Ba2MnB6O12 in R-3
functional: r²SCAN+U
rms atomic displacement of barium per Cartesian direction at 298 K: 0.095 Å
rms atomic displacement of manganese per Cartesian direction at 298 K: 0.091 Å
rms atomic displacement of boron per Cartesian direction at 298 K: 0.093 Å
rms atomic displacement of oxygen per Cartesian direction at 298 K: 0.109 Å

Sr2ZnAs2 in Cmc21
functional: r²SCAN+rVV10
rms atomic displacement of strontium per Cartesian direction at 298 K: 0.104 Å
rms atomic displacement of zinc per Cartesian direction at 298 K: 0.116 Å
rms atomic displacement of arsenic per Cartesian direction at 298 K: 0.095 Å

InSiP3 in No. 62
functional: r²SCAN
rms atomic displacement of indium per Cartesian direction at 298 K: 0.107 Å
rms atomic displacement of silicon per Cartesian direction at 298 K: 0.081 Å
rms atomic displacement of phosphorus per Cartesian direction at 298 K: 0.082 Å

Mg3V2O8 in Cmce
functional: r²SCAN
rms atomic displacement of magnesium per Cartesian direction at 298 K: 0.076 Å
rms atomic displacement of vanadium per Cartesian direction at 298 K: 0.061 Å
rms atomic displacement of oxygen per Cartesian direction at 298 K: 0.078 Å

Hf6Pd7Al16 in Fm-3m
functional: r²SCAN
rms atomic displacement of hafnium per Cartesian direction at 298 K: 0.070 Å
rms atomic displacement of palladium per Cartesian direction at 298 K: 0.072 Å
rms atomic displacement of aluminum per Cartesian direction at 298 K: 0.074 Å

ordered Sn0.5Ge0.25Si0.25 in No. 122
functional: r²SCAN
rms atomic displacement of tin per Cartesian direction at 298 K: 0.097 Å
rms atomic displacement of germanium per Cartesian direction at 298 K: 0.098 Å
rms atomic displacement of silicon per Cartesian direction at 298 K: 0.097 Å

Ca2RuH6 in No. 225
functional: r²SCAN
rms atomic displacement of calcium per Cartesian direction at 298 K: 0.088 Å
rms atomic displacement of ruthenium per Cartesian direction at 298 K: 0.069 Å
rms atomic displacement of hydrogen per Cartesian direction at 298 K: 0.155 Å

SrCaAs2 in P-62m
functional: r²SCAN+rVV10
rms atomic displacement of strontium per Cartesian direction at 298 K: 0.094 Å
rms atomic displacement of calcium per Cartesian direction at 298 K: 0.097 Å
rms atomic displacement of arsenic per Cartesian direction at 298 K: 0.096 Å